DFT results

compound  space group  method  remark  result
cubic BP  -  PET-MAD-S 1.6 (machine-learned potential)  -  conventional cell volume (Z = 4) 93.61 Å³; volume per atom 11.70 Å³
Ga7AlSb8  P-4m2  PET-OMat-S (machine-learned potential)  -  conventional cell volume (16 atoms) 480.7 Å³; volume per atom 30.04 Å³
Zn3TeS2  I212121  DFT-r2SCAN  -  conventional cell volume (Z = 4) 486.1 Å³
rhombohedral BaPtZnIn  R3m  DFT-PBEsol  -  conventional cell volume (hexagonal axes, Z = 3) 309.1 Å³; volume per atom 25.76 Å³
tetragonal In2Y6Ga3Si  I4mm  SevenNet-l3i5 (machine-learned potential)  -  conventional cell volume (Z = 2) 569.2 Å³
hexagonal WSnTe4  P-6m2  vdW-DF-cx  -  conventional cell volume (Z = 1) 165.6 Å³
rhombohedral ordered Hf0.5Zr0.5RuSb  R3m  DFT-PBEsol  -  conventional cell volume (hexagonal axes, 18 atoms) 367.9 Å³; volume per atom 20.44 Å³
MgTa2O6  P-31m  DFT-HSE06  -  conventional cell volume (Z = 1) 105.5 Å³
tetragonal CuInGe2P4  I-4  DFT-HSE06  -  conventional cell volume (16 atoms) 330.9 Å³
rhombohedral Ti2PdAl3  R-3m  EAM (force field)  doubtful: it relaxed to a cell whose proportions differ from the given one's by over 8%  conventional cell volume (hexagonal axes, Z = 3) 306.8 Å³
CaF2-type PtAl2  -  BEEF-vdW  -  conventional cell volume 211.6 Å³; number of formula units Z 4
tetragonal BaRh2GeP  I4mm  DFT-HSE06  -  conventional cell volume 205.9 Å³; number of formula units Z 2
tetragonal Ru2Co3Al5  P4/mmm  DFT-r2SCAN  -  conventional cell volume (10 atoms) 121.4 Å³
tetragonal BeZnSn2As4  I-4  DFT-r2SCAN  -  conventional cell volume (Z = 2) 379.4 Å³
monoclinic PtNiSi2  P21  DFT-PBE  -  conventional cell volume (Z = 4) 222.5 Å³
orthorhombic Rh2Ge  Pnma  DFT-r2SCAN  -  conventional cell volume (Z = 4) 166.9 Å³; volume per atom 13.91 Å³
hexagonal MnGa2Al6  P-62m  WC  -  conventional cell volume 141.3 Å³; number of atoms in the cell 9; volume per atom 15.70 Å³
rhombohedral RbLaSeTe  R3m  DFT-PBEsol  -  conventional cell volume (hexagonal axes) 433.7 Å³; number of formula units Z 3; volume per atom 36.14 Å³
monoclinic Na2TlPuCl8  P2/m  r²SCAN+U  -  conventional cell volume 335.0 Å³; number of formula units Z 1
trigonal GaAl2B3N6  P3m1  DFT-r2SCAN  -  conventional cell volume 99.95 Å³; number of formula units Z 1
tetragonal Ca4Mn4P4CN3  I4mm  SevenNet-l3i5 (machine-learned potential)  -  conventional cell volume (Z = 2) 453.5 Å³
tetragonal Bi3O4I  P4/mmm  r²SCAN+D4  -  conventional cell volume 152.4 Å³; number of formula units Z 1
CuAl  P-6m2  DFT-r2SCAN  -  conventional cell volume (2 atoms) 26.54 Å³
trigonal AcFeTeO6  P-31c  r²SCAN+U  -  conventional cell volume (18 atoms) 256.3 Å³
cubic K3Bi  -  DFT-PBEsol  -  conventional cell volume 625.5 Å³; number of formula units Z 4
NaYBi6  P4/mmm  PET-OMAD-S (machine-learned potential)  -  conventional cell volume 233.0 Å³; number of atoms in the cell 8; volume per atom 29.12 Å³
rhombohedral CrMnFe6  R-3m  DFT-r2SCAN  -  conventional cell volume (hexagonal axes, 24 atoms) 290.4 Å³
monoclinic InTe  C2/m  r²SCAN+rVV10  -  conventional cell volume (Z = 16) 1125 Å³; volume per atom 35.16 Å³
triclinic ordered SnS1.5Se0.5  P1  rev-vdW-DF2  -  conventional cell volume 146.0 Å³; number of atoms in the cell 6
monoclinic Ge4N4SO  Cm  DFT-PBE  -  conventional cell volume (20 atoms) 300.8 Å³
monoclinic C6H5Ag2BrO5S  P21/c  r²SCAN+rVV10  -  conventional cell volume (80 atoms) 947.2 Å³; volume per atom 11.84 Å³
orthorhombic Cs2SI3ClBr2  Fmm2  DFT-PBEsol  -  conventional cell volume (36 atoms) 1290 Å³; volume per atom 35.84 Å³